Calculated properties

compound  space group  functional  E_RPA − E_RPA(other polymorph) [meV atom⁻¹]
Sr2Nb2O7  Fd-3m  the RPA on two polymorphs (on r²SCAN's orbitals)  85